According to r²SCAN, ordered BeTe0.75Se0.25 in P-4m2 has a nearest neighbours (Be–Se) of 2.31 Å and a nearest neighbours (Be–Te) of 2.43 Å.
At the r²SCAN level, SrNi4Zn8 in I4/mmm shows a nearest neighbours (Ni–Zn) of 2.49 Å and a nearest neighbours (Sr–Zn) of 2.96 Å.
According to r2SCAN+rVV10, CsAuSe2 in Cmcm has a nearest neighbours (Au–Se) of 2.47 Å and a nearest neighbours (Cs–Se) of 3.62 Å.
According to r²SCAN, La2SiO5 in C2/c has a nearest neighbours (Si–O) of 1.62 Å and a nearest neighbours (La–O) of 2.38 Å.
According to r²SCAN, L10 PdZn in P4/mmm has a nearest neighbours (Pd–Zn) of 2.63 Å.
At the r²SCAN level, Rh3PtZn4 in R-3m shows a nearest neighbours (Rh–Zn) of 2.57 Å and a nearest neighbours (Pt–Zn) of 2.60 Å.
At the r²SCAN level, Cu11As3 in Amm2 shows a nearest neighbours (Cu–Cu) of 2.53 Å and a nearest neighbours (Cu–As) of 2.56 Å.
According to r2SCAN+rVV10, Co2VTe6 in C2/m has a nearest neighbours (Co–Te) of 2.54 Å and a nearest neighbours (V–Te) of 2.68 Å.
According to r²SCAN, Nb6FeGa2 in P-62m has a nearest neighbours (Nb–Fe) of 2.47 Å and a nearest neighbours (Nb–Ga) of 2.74 Å.
According to r²SCAN, CaP3 in C2/m has a nearest neighbours (P–P) of 2.18 Å and a nearest neighbours (Ca–P) of 2.98 Å.
According to r²SCAN, Pd3Pt12Zn in P4/mmm has a nearest neighbours (Pt–Pt) of 2.74 Å, a nearest neighbours (Pt–Zn) of 2.74 Å and a nearest neighbours (Pd–Pt) of 2.77 Å.
According to r2SCAN+rVV10, K2PS5 in P-1 has a nearest neighbours (P–S) of 2.00 Å, a nearest neighbours (S–S) of 2.02 Å and a nearest neighbours (K–S) of 3.16 Å.
At the r²SCAN level, Y3PO3 in C2/m shows a nearest neighbours (Y–O) of 2.16 Å and a nearest neighbours (Y–P) of 2.98 Å.
According to r²SCAN, SrPdRuO6 in P312 has a nearest neighbours (Ru–O) of 1.92 Å, a nearest neighbours (Pd–O) of 1.98 Å and a nearest neighbours (Sr–O) of 2.52 Å.
According to r²SCAN, Zr3Ni2Ru in P4/mmm has a nearest neighbours (Zr–Ni) of 2.72 Å and a nearest neighbours (Zr–Ru) of 2.81 Å.
According to r²SCAN, Ca4PdIn3 in P4/mmm has a nearest neighbours (Ca–Pd) of 3.09 Å and a nearest neighbours (Ca–In) of 3.30 Å.
According to r²SCAN, Y4Mg5Ni2 in P2/m has a nearest neighbours (Ni–Ni) of 2.72 Å, a nearest neighbours (Y–Ni) of 2.73 Å, a nearest neighbours (Mg–Ni) of 2.91 Å and a nearest neighbours (Mg–Mg) of 2.97 Å.
According to r²SCAN, YPt2Ge2 in P4/nmm has a nearest neighbours (Pt–Ge) of 2.42 Å and a nearest neighbours (Y–Ge) of 3.25 Å.
At the r²SCAN level, Ti4V9Al11 in Cmmm shows a nearest neighbours (Ti–V) of 2.59 Å, a nearest neighbours (Al–Al) of 2.68 Å and a nearest neighbours (V–V) of 2.72 Å.
According to r²SCAN, Pd15Zn4Bi in P4/mmm has a nearest neighbours (Pd–Zn) of 2.70 Å, a nearest neighbours (Pd–Pd) of 2.71 Å and a nearest neighbours (Pd–Bi) of 2.81 Å.
At the r2SCAN+U+rVV10 level, K3NaCr2Cl9 in P-3m1 shows a nearest neighbours (Cr–Cl) of 2.36 Å, a nearest neighbours (Na–Cl) of 2.62 Å and a nearest neighbours (K–Cl) of 3.46 Å.
According to r²SCAN, Sr3Ge3Si in C2/m has a nearest neighbours (Ge–Si) of 2.48 Å, a nearest neighbours (Ge–Ge) of 2.62 Å and a nearest neighbours (Sr–Ge) of 3.04 Å.
At the r2SCAN+U level, BaDyFe4O7 in P1 shows a nearest neighbours (Fe–O) of 1.89 Å, a nearest neighbours (Dy–O) of 2.24 Å and a nearest neighbours (Ba–O) of 2.70 Å.
At the r2SCAN+U level, UMo2O8 in Pban shows a nearest neighbours (Mo–O) of 1.70 Å and a nearest neighbours (U–O) of 2.07 Å.